TlCdTeCl (space group No. 156) / r²SCAN shifted to the HSE06 gap with spin–orbit coupling / calculated energy difference ΔE (absorption onset minus band gap): 0.02 eV / direct optical absorption onset E_onset at 10 μm⁻¹: 2.91 eV / direct-transition absorption coefficient α(589 nm): 0.00 per μm / η_max of an ideal 0.5 μm thick solar cell (direct transitions only): 17.8 %
β-Ca3Al2N4 / r2SCAN meta-GGA / bulk elastic modulus: 121 GPa
CaZnOSe (space group No. 29) / HSE06 hybrid DFT / calculated direct band gap: 3.05 eV / calculated E_g^SOC: 2.98 eV
CsKReF6 (space group P-31c) / r²SCAN shifted to the HSE06 gap / zero-frequency electronic refractive index: 1.43 / high-frequency dielectric constant: 2.04 / index of refraction at 589 nm: 1.44 / optical birefringence (λ → ∞): 0.009 / optical anisotropy Δn (589 nm): 0.010 / Abbe no.: 70
amorphous Al56Hf44 oxide / r²SCAN+rVV10 (remark: a learned potential made the glass) / dens.: 6.505 g cm⁻³ / modulus of elasticity: 153.985 GPa / mean coordination of the cations: 5.440 / bond length averaged over all bonds: 1.964 Å / formation energy per atom: -3.468 eV/atom
Ag2RhSiSe5 (space group P-1) / r²SCAN+rVV10 / crystallographic density D_x: 6.00 g cm⁻³ / E_hull (compound itself excluded from the hull): 145 meV atom⁻¹ / cohesive energy per atom: 3.64 eV/atom
GaTe monolayer/TiC (100) / r²SCAN+rVV10 / work of separation without relaxation: 0.353 J m-2 / interlayer spacing at the contact: 3.40 Å / contact work function: 4.68 eV / vacuum level shift on adding the 2D layer: -0.239 eV
LaPt2Sn2 (space group No. 11) / r2SCAN meta-GGA / reflectivity for light of wavelength 450 nm: 38 % / reflectivity for light of wavelength 550 nm: 50 % / reflectivity for light of wavelength 633 nm: 54 % / reflectivity for light of wavelength 650 nm: 54 %
RbBiGeS4 (space group No. 14) / r2SCAN meta-GGA / ΔE_f: -0.76 eV/atom
Ti2CH2 (space group No. 156) / optB86b-vdW / total magnetic moment per atom: 0.00 μB per atom
HfSn2S3Se3 (space group R3), sheet, 2 layers / DFT-LDA / calculated minimum vertical band gap: 0.684 eV
SnV2O7 (space group No. 205) / r2SCAN meta-GGA / bulk elastic modulus: 67 GPa
Sr8AuBi5 (space group No. 82) / r²SCAN+rVV10 / distance to the convex hull: 26 meV atom⁻¹ / cohesive energy per atom: 3.37 eV/atom / crystallographic density D_x: 6.35 g cm⁻³ / formation energy per atom including spin-orbit coupling: -1.053 eV/atom
ordered Hf0.5Ti1.5N (space group No. 164) / r2SCAN meta-GGA / reflectivity for light of wavelength 450 nm: 44 % / reflectivity for light of wavelength 550 nm: 48 % / reflectivity for light of wavelength 633 nm: 49 % / reflectivity for light of wavelength 650 nm: 49 %
La3Pt4Ga2 (space group C2/m) / r2SCAN meta-GGA / N_5d(E_F) of La in states/(eV·La atom): 0.95 / N_4f(E_F) of La in states/(eV·La atom): 0.11 / N_5d(E_F) of Pt in states/(eV·Pt atom): 0.26 / N_4s(E_F) of Ga in states/(eV·Ga atom): 0.056 / N_4p(E_F) of Ga in states/(eV·Ga atom): 0.89
InTe2 (space group No. 12) / r²SCAN+rVV10 (remark: has imaginary modes; may be too low, without LO-TO splitting) / phonon cutoff frequency: 176 1/cm